Ba2Cu2USe5 (space group C2/m) by r2SCAN+rVV10 → NV (300 K) 4.8e+19 cm⁻³, ΔE to next VB (same spin) 0.22 eV, depth of the opposite-spin valence-band top below the VBM 0.30 eV
NiMoF6 (space group No. 148) by r2SCAN+U → NV (300 K) 1.7e+21 cm⁻³, ΔE to next VB (same spin) 0.00 eV, depth of the opposite-spin valence-band top below the VBM 1.74 eV
Fr2KGdF6 (space group P-1) by r²SCAN → NV (300 K) 2.6e+21 cm⁻³, ΔE to next VB (same spin) 0.00 eV, depth of the opposite-spin valence-band top below the VBM 0.91 eV
NaTl2MnCl6 (space group No. 87) by r2SCAN+U+rVV10 → NV (300 K) 8.4e+19 cm⁻³, ΔE to next VB (same spin) 0.00 eV, depth of the opposite-spin valence-band top below the VBM 0.04 eV
C20H20Cu5N6O14 (space group No. 2) by r2SCAN+rVV10 → NV (300 K) 1.4e+21 cm⁻³, ΔE to next VB (same spin) 0.06 eV, depth of the opposite-spin valence-band top below the VBM 0.08 eV
Na2CoPdO4 (space group No. 10) by r2SCAN+U → NV (300 K) 8e+19 cm⁻³, ΔE to next VB (same spin) 1.53 eV, depth of the opposite-spin valence-band top below the VBM 1.18 eV
C18H10Ca2CuO14 (space group No. 2) by r2SCAN+rVV10 → NV (300 K) 6.4e+20 cm⁻³, ΔE to next VB (same spin) 0.21 eV, depth of the opposite-spin valence-band top below the VBM 0.25 eV
Mg2NiNb2O8 (space group No. 15) by r2SCAN+U → NV (300 K) 1.2e+20 cm⁻³, ΔE to next VB (same spin) 0.10 eV, depth of the opposite-spin valence-band top below the VBM 0.38 eV